Calculated properties

[rVV10] RuNO2F6 [Cmmm] (remark: other calculations of this phase find no net moment): magnetic moment per formula unit = 3.0 μB
[PBEsol+U] CrB-type NdPt (remark: other calculations of this phase find no net moment): magnetic moment = 3.17 μB per formula unit
[r²SCAN+U] CoHfF6 [R-3]: magnetic moment = 0.00 μB/formula unit
[HISS] CuBi2CrO6 [C2/m] (remark: another spin order may be lower): net magnetic moment per f.u. = 3.0 μ_B
[PBE] Pb2ZrRuO6 [Pmm2] (remark: another spin order may be lower): magnetic moment = 1.91 μB per formula unit
[PBEsol] Cu2NiTe3 [P-6m2]: total spin moment = 0.00 μB per formula unit
[HSE06] L12 VPd3 (remark: other calculations of this phase find no net moment): net magnetic moment = 1.92 μB per formula unit
[r²SCAN] Lu3Os [Pnma]: total magnetic moment = 0.00 μB/formula unit
[r²SCAN+rVV10] MgCdTe2 [R-3m]: magnetic moment per formula unit = 0.00 μB
[HSE06] trigonal dilithium hexafluorozirconate: total magnetic moment = 0.00 μB/formula unit
[HSE06] LuAl3C3 [P63/mmc]: total spin moment = 0.00 μB/formula unit
[HSE06] aluminium titanate (Al2TiO5) [Pnnm]: magnetic moment = 0.00 μB per formula unit
[r²SCAN] HfZrFeIr [F-43m]: magnetic moment = 1.06 μB/formula unit
[r²SCAN+rVV10] HgTi2N2Cl4 [Pc]: magnetic moment = 0.00 μB/formula unit
[PBEsol] MnFePd3Ni3 [C2/m] (remark: another spin order may be lower): net magnetic moment = 9.67 μB per formula unit
[r²SCAN] ZnHfN2 [Pna21]: net magnetic moment = 0.00 μB per formula unit
[r²SCAN] Sc2TeSe2 [R-3m]: total magnetic moment per formula unit = 0.00 μB
[r²SCAN] Pd5TlAl2 [P4/mmm]: net magnetic moment = 0.00 μB per formula unit
[r²SCAN] CoBe2 [Cmcm]: magnetic moment = 0.00 μB/formula unit
[r²SCAN] Mn3Co5RuBi3 [Imm2] (remark: another spin order may be lower): net magnetic moment = 17.17 μB/formula unit
[PBE] C14 HfFe2 [P63/mmc]: magnetic moment = 3.07 μB/formula unit
[r²SCAN] EuPtSi [P213]: net magnetic moment = 6.95 μB per formula unit
[r²SCAN] FeCoNi2 [Pm] (remark: another spin order may be lower): total magnetic moment per formula unit = 6.02 μB
[r²SCAN+rVV10] hexagonal perovskite cesium trichlorocuprate(II) [P6122]: net magnetic moment = 0.00 μB/formula unit
[r²SCAN+U] KFe2(HSeO3)(SeO3)3 [P2]: total magnetic moment = 0.00 μB per formula unit
[r²SCAN] MnFe2S4 [R3m]: magnetic moment per formula unit = 4.60 μB
[r²SCAN] La6Pt3Cd2As7 [R3m]: magnetic moment = 0.00 μB/formula unit
[r²SCAN] Hf3Ni3AlGeAs [C2221]: net magnetic moment = 0.00 μB per formula unit
[r²SCAN] Mg6GaO8 [Fm-3m]: magnetic moment = 1.00 μB per formula unit
[PBEsol] Fe2Rh5AuAl4 [I4/mmm] (remark: another spin order may be lower): total spin moment = 7.32 μB per formula unit
[r²SCAN] Li2CdZnP2 [R3m]: total spin moment = 0.00 μB per formula unit
[r²SCAN] InTaF3 [R-3]: total magnetic moment = 0.00 μB per formula unit